First-principles data

r2SCAN+rVV10 predicts that defect stannite cadmium indium telluride has a calculated Kane energy at the minimum direct band gap of 4.64 eV and a calculated optical absorption edge minus bandgap of 0.16 eV.